{"formula": "Sb2Se2S", "sg": "R-3m", "xc": "r²SCAN+rVV10", "exfoliation energy normalised by in-plane area [meV Å⁻²]": 19.2}